DFT results

Compound & Theory & Ideal work of separation (W_sep) [J m⁻²] & Minimum atom–atom distance between film and substrate [angstrom] & Potential step due to the interface dipole [eV] \\
\hline
c-BN(110)/LiF(100) junction & r2SCAN+rVV10 & 0.418 & 1.50 & 1.38 \\